Calculated properties

BO₈PPb₄ [P2₁/c], V_Pb center, on the 4e position, fractional coordinates 0.27, 0.51, 0.77 | r2SCAN with HSE06 band edges (remark: further charges may be stable) | no. of unpaired e⁻ (charge 0) 0.00 | no. of unpaired e⁻ (charge -2) 0.00 | no. of unpaired e⁻ (charge -3) 1
BaGa₂O₈Si₂ [C2/c], La_Ba center | r2SCAN with HSE06 band edges (remark: further charges may be stable) | no. of unpaired e⁻ (charge +1) 0.00 | no. of unpaired e⁻ (charge 0) 1
TiSn2O4 [P42/mbc], interstitial H | r2SCAN with HSE06 band edges | no. of unpaired e⁻ (charge +1) 0.00 | no. of unpaired e⁻ (charge 0) 1 | no. of unpaired e⁻ (charge -1) 0.00
Ba₃W₂O₉ (barium tungsten oxide) [R3̄c], Cl_O center, on the 18e position, fractional coordinates 0.85, 0, 0.25 | r2SCAN with HSE06 band edges (remark: further charges may be stable) | no. of unpaired e⁻ (charge +1) 0.00 | no. of unpaired e⁻ (charge 0) 1